First-principles data

With r2SCAN meta-GGA, we obtain for Ba₆PdPtAu₂ (#146) an average QTAIM atomic volume of Ba of 37.9 Å³, an average QTAIM atomic volume of Pd of 45.9 Å³, an average QTAIM atomic volume of Pt of 46.2 Å³ and an average QTAIM atomic volume of Au of 49.1 Å³. Calculations on In₂CrF₄ (#10) with r2SCAN+U+rVV10 yield a F 2p electron count per atom (filled states) of 5.6 and a barycentre of the filled part of the F 2p band referenced to the Fermi energy of -6.87 eV. With r2SCAN with HSE06's shift, we obtain for a-GeTeSe (atomic ratio Ge:Te:Se = 22:46:32) (remark: a learned potential made the glass; this method failed a lab check: Tauc gap, between like materials) a computed band gap energy by the Tauc method of 0.827 eV. With r2SCAN meta-GGA, we obtain for Ru₂Rh₃Pt₃ (#71) a plasma energy of 6.75 eV, a square root of the mean-square Fermi velocity of 5.05 ×10⁵ m/s, an electrical resistivity times electron MFP of 5.81 ×10⁻¹⁶ Ω m², a minimum plasma frequency of 5.94 eV, a maximum plasma frequency of 7.20 eV and a resistivity scaling figure of merit ρλ for the best axis of 5.14 ×10⁻¹⁶ Ω m². Calculations on Y₆AsN₂S₂ (#12) with r2SCAN meta-GGA yield a reflectivity for light of wavelength 450 nm of 27 %, a reflectivity for light of wavelength 550 nm of 26 %, a reflectivity for light of wavelength 633 nm of 38 % and a reflectivity for light of wavelength 650 nm of 40 %. With r2SCAN meta-GGA, we obtain for low-temperature Li₃AsO₄ a dNN(As–O) of 1.69 Å and a dNN(Li–O) of 1.93 Å. With HSE06 hybrid DFT, we obtain for YAlSi₂O₄N₂ (#15) a computed minimum direct band gap of 5.74 eV and a computed SOC-corrected band gap of 5.59 eV. Calculations on CaFeTi₂N₄ (#63) with HSE06 hybrid DFT yield a computed VBM–CBM gap of 0.00 eV. Calculations on BaCaCuO₃ (#12) (at T = 600 K) with r2SCAN meta-GGA yield a κph of 2.2 W/(m·K), a κL (isotopically pure) of 2.2 W/(m·K), a lattice thermal conductivity κL for 100 nm grains of 1.9 W/(m·K), a phonon thermal diffusivity Dph of 0.82 mm²/s, an isochoric volumetric heat capacity of 2.73 MJ/(m³ K) and a heat-capacity-weighted anharmonic linewidth (% of frequency) of 6.3. With r2SCAN meta-GGA, we obtain for ZnAl₂SeS₃ (#1) a largest linear electro-optic coefficient of 2.11 pm/V, a largest EO figure of merit n³r of 23.2 pm/V and a maximum n³r/ε with ε along the applied field of 2.98 pm/V. Calculations on CsPd(SO₄)₂ (#2) with r2SCAN meta-GGA yield an energy above the convex hull of 33 meV per atom, a cohesive energy of the solid of 4.13 eV atom⁻¹ and a ρ of 3.78 g/cm^3. With r2SCAN meta-GGA, we obtain for BaSr₂CdO₄ (#63) an electric field gradient (EFG) Vzz at barium nuclei of 4.22 ×10²¹ V/m², an electric field gradient asymmetry η at the barium nucleus of 0.48, a magnitude of the Ba quadrupole coupling constant of 24.1 MHz, a highest NQR transition frequency for Ba of 12.5 MHz, an electric field gradient (EFG) Vzz at strontium nuclei of 4.19 ×10²¹ V/m² and an electric field gradient asymmetry η at the strontium nucleus of 0.17. With r2SCAN meta-GGA, we obtain for Ba2CuPO (P21/m) (at 300 K) a phonon thermal conductivity along the a axis of 2.1 W/(m·K), a LTC along the b-axis of 3.2 W/(m·K) and a c-axis lattice thermal conductivity of 2.3 W/(m·K). Calculations on Sr6FeIr2O12 (C2/m) with r2SCAN meta-GGA yield a dNN(Ir–O) of 1.94 Å, a dNN(Fe–O) of 1.98 Å and a dNN(Sr–O) of 2.43 Å. Calculations on an oxygen self-interstitial in K₂TeO₃ (#147) (in the growth limit that most favours this defect) with r2SCAN with HSE06 band edges (remark: further charges may be stable) yield a defect formation energy at mid-gap of 0.69 eV. Calculations on a SiO₂(100) [I4̄2d]/rhombohedral Al₂O₃(011̄2) stack, lattice match 2 with r2SCAN+rVV10 yield a shortest film–substrate distance of 1.65 Å. Calculations on Ta₂V₄Ge₃N₃ (#15) with r2SCAN meta-GGA yield a Ta 5d projected DOS at the Fermi level (states/eV per Ta atom) of 0.63, a V 3d projected DOS at the Fermi level (states/eV per V atom) of 0.97, a Ge 4s projected DOS at the Fermi level (states/eV per Ge atom) of 0.021, a Ge 4p projected DOS at the Fermi level (states/eV per Ge atom) of 0.18 and a N 2p projected DOS at the Fermi level (states/eV per N atom) of 0.077. With PET-MAD-S 1.6 (machine-learned potential), we obtain for KSbSeTe (#160) a formation energy from the elements of -0.70 eV atom⁻¹. Calculations on the monolayer MoSi₂N₄/PdTe₂ interface with r2SCAN+rVV10 yield a rigid work of separation of 0.275 J m-2, an interlayer distance of 3.524 Å, a contact work function of 4.798 eV and an E_vac(with sheet) − E_vac(without sheet) of -0.212 eV. Calculations on ordered Ba₀.₅Ca₀.₅MgSi (#164) (at T = 300 K) with r2SCAN meta-GGA yield a frequency at 50% cumulative lattice thermal conductivity of 49 cm⁻¹ and a frequency at 90% cumulative lattice thermal conductivity of 232 cm⁻¹. Calculations on K₂InBiCl₆ (#146) (+3.38% shear deformation between [112̄0] and [0001]) with DFT (PBEsol) yield a softest optical mode frequency at q = 0 (negative if unstable) of 49.78 cm⁻¹, a direction-averaged optical dielectric constant of 3.821 and a n∞ (orientational average) of 1.955. Calculations on Na2HgIn2Br6 (C2/m) with r2SCAN+rVV10 yield an electric field gradient (EFG) Vzz at sodium nuclei of -0.68 ×10²¹ V/m², an electric field gradient asymmetry η at the sodium nucleus of 0.35, a magnitude of the Na quadrupole coupling constant of 1.70 MHz, a highest NQR transition frequency for Na of 0.867 MHz, an electric field gradient (EFG) Vzz at indium nuclei of -15.1 ×10²¹ V/m² and an electric field gradient asymmetry η at the indium nucleus of 0.13. With r2SCAN+rVV10, we obtain for V(110) on TiO2(100) (rutile structure) (remark: this method failed a lab check: a work of adhesion's change between two substrates) an interfacial cleavage energy of 2.93 J m-2, a metal–substrate work of adhesion Wa (not exceeding 2σ_metal) of 2.93 J m-2 and a Young's contact angle of 90 °. Calculations on CuCo₃Sn₂S₈ (#44) with r2SCAN meta-GGA yield a first moment of the normalized copper partial phonon density of states of 122 cm⁻¹, a first moment of the normalized cobalt partial phonon density of states of 206 cm⁻¹, a first moment of the normalized tin partial phonon density of states of 145 cm⁻¹ and a first moment of the normalized sulfur partial phonon density of states of 278 cm⁻¹. Calculations on ScHfTi₂Sb₂ (#107) with r2SCAN meta-GGA yield a DOS at EF with SOC of 0.47 per eV per atom. Calculations on BaPtBr₅ (#15) with r2SCAN+rVV10 yield a reflectivity for light of wavelength 450 nm of 20 %, a reflectivity for light of wavelength 550 nm of 23 %, a reflectivity for light of wavelength 633 nm of 33 % and a reflectivity for light of wavelength 650 nm of 34 %. Calculations on Ba₅Sr₂Ca₄ (#12) with r2SCAN meta-GGA yield a cohesive energy of the solid of 1.94 eV atom⁻¹ and a ρ of 2.73 g/cm^3. With r2SCAN with HSE06 band edges, we obtain for Co3Mg on amorphous ZrO2 (remark: a learned potential made the glass; doubtful) a p-type Schottky barrier of 4.328 eV. Calculations on a neutral aluminum vacancy defect (next to 4 Al and 10 Mo) in Mo₄Al₃ (#139) (35-atom supercell, Al-rich conditions) with DFT-LDA (remark: doubtful: it includes the strain energy of another functional's geometry) yield a defect formation energy of 3.81 eV. Calculations on FeCo₂In₄ (#139) with DFT (PBEsol) (remark: doubtful) yield a ρ of 9.025 g/cm^3, a mean nearest-neighbor separation of 2.664 Å, a length of lattice vector a of 6.127 Å, a unit-cell parameter c of 6.204 Å and a mean In-site bond distance (CN = 6) of 2.664 Å. Calculations on Rb2Pt3Te4 (Fmmm) with PET-MAD-S 1.6 (machine-learned potential) yield a bulk modulus B of 17 GPa. With r2SCAN meta-GGA, we obtain for fluorite-type CuAl₂ a dNN(Cu–Al) of 2.48 Å.